{"compound": "CuTeSeI", "space_group": "#14", "method": "r2SCAN+rVV10", "unit cell volume (Z = 4) [Å³]": 473.0}
{"compound": "Ta3PdNi2", "space_group": "#123", "method": "SOGGA11", "cell volume V [Å³]": 92.65, "number of formula units Z": 1}
{"compound": "YNiHgGe2", "space_group": "#119", "method": "HISS", "volume of the unit cell (Z = 2) [Å³]": 183.0, "volume per atom [Å³]": 18.30}
{"compound": "Ti3TaC2N2", "space_group": "#166", "method": "N12", "conventional cell volume (hexagonal axes, 24 atoms) [Å³]": 233.3, "volume per atom [Å³]": 9.723}
{"compound": "C24H15BiF6O8S8", "space_group": "P-1", "method": "LDA", "volume of the unit cell (62 atoms) [Å³]": 655.2, "volume per atom [Å³]": 10.57}
{"compound": "SrTiRuP2", "space_group": "I-4m2", "method": "r2SCAN", "volume of the conventional unit cell (Z = 2) [Å³]": 191.7}
{"compound": "TaNb2Ru3", "space_group": "#123", "method": "SevenNet-0 (machine-learned potential)", "unit cell volume [Å³]": 97.22, "number of formula units Z": 1, "volume per atom [Å³]": 16.20}
{"compound": "Fe3PtPd2", "space_group": "P4/mmm", "method": "EAM (force field)", "cell volume [Å³]": 78.98, "number of atoms in the cell": 6}
{"compound": "Si", "space_group": "#136", "method": "r2SCAN", "unit-cell volume (12 atoms) [Å³]": 276.0}
{"compound": "Ag3AsS4", "space_group": "#31", "method": "r2SCAN-L", "unit cell volume [Å³]": 361.4, "number of atoms in the cell": 16}
{"compound": "BaSiB2O6", "space_group": "Cc", "method": "r2SCAN", "cell volume [Å³]": 441.6, "number of atoms in the cell": 40, "volume per atom [Å³]": 11.04}
{"compound": "MgTiF6", "space_group": "Fm-3m", "method": "PET-MAD-S 1.6 (machine-learned potential)", "unit cell volume [Å³]": 454.8, "number of atoms in the cell": 32, "volume per atom [Å³]": 14.21}
{"compound": "In4Ga3N7", "space_group": "#160", "method": "PBEsol", "volume of the unit cell (hexagonal axes) [Å³]": 575.5, "number of atoms in the cell": 42}
{"compound": "B4SbP3", "space_group": "#215", "method": "PBE", "unit-cell volume [Å³]": 105.9, "number of atoms in the cell": 8, "volume per atom [Å³]": 13.24}
{"compound": "ZrNb4", "space_group": "#12", "method": "r2SCAN", "unit cell volume [Å³]": 189.0, "number of formula units Z": 2}
{"compound": "NaAsSe2", "space_group": "#166", "method": "r2SCAN+rVV10", "unit cell volume (hexagonal axes) [Å³]": 272.1, "number of formula units Z": 3}
{"compound": "K3NaS2O8", "space_group": "#164", "method": "LAK", "unit cell volume [Å³]": 197.0, "number of atoms in the cell": 14, "volume per atom [Å³]": 14.07}
{"compound": "ZnTa2N4", "space_group": "#122", "method": "r2SCAN", "unit cell volume (Z = 4) [Å³]": 334.0}
{"compound": "HfTa2C2", "space_group": "#71", "method": "r2SCAN", "cell volume [Å³]": 136.8, "number of formula units Z": 2}
{"compound": "LiInO2", "space_group": "P4/mmm", "method": "SevenNet-l3i5 (machine-learned potential)", "volume of the unit cell (4 atoms) [Å³]": 42.42, "volume per atom [Å³]": 10.60}
{"compound": "BiNbO4", "space_group": "#36", "method": "r2SCAN", "unit-cell volume (24 atoms) [Å³]": 333.8}
{"compound": "La2HfZrGe2", "space_group": "#71", "method": "r2SCAN", "conventional cell volume [Å³]": 303.9, "number of formula units Z": 2}
{"compound": "SrPb3", "space_group": "#221", "method": "r2SCAN", "conventional cell volume (4 atoms) [Å³]": 125.4, "volume per atom [Å³]": 31.34}
{"compound": "SrMn2O3", "space_group": "#65", "method": "PBEsol", "unit cell volume (12 atoms) [Å³]": 156.6, "volume per atom [Å³]": 13.05}